{"compound": "LiF", "space_group": "Fm-3m", "system": "+1% uniaxial strain along [001]", "method": "PBEsol", "elastic strain energy [meV per atom]": 0.137, "σ (uniaxial, tension positive) [GPa]": 1.032}
{"compound": "Ta2GeSi3", "space_group": "P4mm", "method": "PBEsol", "formation enthalpy [eV atom⁻¹]": -0.44}
{"compound": "ScOBr", "space_group": "Pmmn", "method": "r2SCAN with spin-orbit coupling", "electronic band gap Eg at the r²SCAN+SOC level [eV]": 3.72}
{"compound": "HfNBr", "space_group": "Pmmn, No. 59", "method": "r2SCAN+rVV10", "crystal density [g/cm3]": 7.18, "E_compound − E_competing phases [meV per atom]": 22, "E_coh per atom [eV atom⁻¹]": 6.25}